γ-potassium nitrate | PBE | unit cell volume (hexagonal axes, 15 atoms): 248.9 Å³
MgTaAu2 [P4/mmm] | MACE-MPA-0 (machine-learned potential) | cell volume V (4 atoms): 69.96 Å³
Mn2(PO4)(OH)·5H2O [P1] | r²SCAN+U+rVV10 | cell volume V (Z = 1): 205.4 Å³ | volume per atom: 8.560 Å³
CaCu2H5 [Cmmm] | r2SCAN | volume of the unit cell (Z = 2): 134.9 Å³
MgZnSSe [P63mc] | LDA | unit cell volume: 173.7 Å³ | number of formula units Z: 2
NaZrSe2 [R-3m] | r²SCAN+rVV10 | volume of the conventional unit cell (hexagonal axes, 12 atoms): 266.5 Å³
K2(ClF4)(HF2) [C2/m] | HSE06 | unit cell volume (20 atoms): 317.0 Å³ | volume per atom: 15.85 Å³
PdPt6Sn [P4/mmm] | r2SCAN | unit cell volume: 125.7 Å³ | number of atoms in the cell: 8 | volume per atom: 15.71 Å³
β-cobalt | optB88-vdW | unit cell volume (4 atoms): 43.35 Å³
Ba2AgAl2O6 [C2/m] | PBEsol | volume of the conventional unit cell: 369.5 Å³ | number of formula units Z: 2
Sc3Y2N5 [Immm] | PBE | volume of the conventional unit cell: 257.5 Å³ | number of formula units Z: 2 | volume per atom: 12.87 Å³
WFe4CoAl4 [P4/nmm] | r2SCAN | cell volume V: 234.0 Å³ | number of atoms in the cell: 20